r²SCAN+rVV10 predicts that Eu3Al2P4 (C2/c) has a ρ of 5.04 g/cm^3, an atomisation energy per atom of 4.42 eV/atom and a Fermi-level density of states of 0.09 per eV per atom. In experiments on Eu3Al2P4 (phase not stated), the density is 4.858 g/cm³ (single crystal, 200 K, X-ray density, X-ray diffraction). HSE06 gives Ba2BiBr (R-3m) a calculated bandgap energy of 1.30 eV. PBEsol gives PdAuSnSb (P3m1) a room-temperature resistivity of 14.6 μΩ-cm. PBEsol gives IrCu (Pmmn) a lowest optical phonon frequency at Γ (imaginary shown as negative) of 100.3 cm⁻¹, a λ_e-ph of 0.383 and an electron mean free path at 300 K of 5.455 nm.